Computed values

GGA-PBEsol predicts that Mn₈Zr₃Si in #156 has a cell volume (12 atoms) of 156.7 Å³ and a volume per atom of 13.06 Å³. GGA-PBEsol predicts that PdCu2Zn2 in R-3m has a cell volume (hexagonal axes, 15 atoms) of 192.2 Å³. GGA-PBEsol gives LuOH in R-3m a cell volume (hexagonal axes) of 207.6 Å³ and a number of formula units Z of 6. PBE0 predicts that ZrK₂Cl₂I₄ in #12 has a cell volume (Z = 2) of 710.4 Å³. r²SCAN gives Cu₃Er₃Sb₄ in #220 a cell volume of 854.4 Å³ and a number of formula units Z of 4. SevenNet-l3i5 (machine-learned potential) predicts that MoCr₅ZrP₄ in #38 has a cell volume (Z = 2) of 286.9 Å³. r²SCAN gives PbSi₇ in #38 a cell volume of 354.1 Å³ and a number of atoms in the cell of 16. GGA-PBE gives Ga₅As₃Te₃ in #157 a cell volume (11 atoms) of 302.8 Å³. MACE-MPA-0 (machine-learned potential) gives Nb₅TaTe₆ in #189 (remark: doubtful: it relaxed to a cell whose proportions differ from the given one's by over 8%) a cell volume (12 atoms) of 250.1 Å³ and a volume per atom of 20.84 Å³. MACE-MPA-0 (machine-learned potential) gives GaAuCu₂S₄ in #121 a cell volume of 316.4 Å³ and a number of atoms in the cell of 16. r²SCAN predicts that fcc Ir in Fm-3m has a cell volume of 56.80 Å³ and a number of atoms in the cell of 4. r²SCAN predicts that W₂ZrO₆ in #14 has a cell volume of 210.4 Å³ and a number of formula units Z of 2. GGA-PBEsol predicts that InCdMg in #216 has a cell volume (12 atoms) of 294.6 Å³ and a volume per atom of 24.55 Å³. r²SCAN predicts that Ti₄HfN in #15 has a cell volume of 379.4 Å³, a number of atoms in the cell of 24 and a volume per atom of 15.81 Å³. r2SCAN+SOC gives KNaLiVTe4 in I-4 a cell volume (Z = 2) of 553.4 Å³. r2SCAN+rVV10 gives ThPSe in #139 a cell volume (Z = 4) of 276.7 Å³.